Computed values

According to r²SCAN, substitutional S at the Al(001)/Ge(001) interface, on the Ge site (1.55×10¹⁴/cm²) (remark: another sort of site lies lower; an idealized interface; this method failed its lab check) has an electron SBH of 0.08 eV and a φB,p of 0.27 eV.
According to r2SCAN with HSE06 band edges, a film of Ru2Si on Si(110), with Zn segregated at the interface (remark: this method failed its lab check) has a Schottky barrier to the conduction band of 0.61 eV and a Schottky barrier to the valence band of 0.51 eV.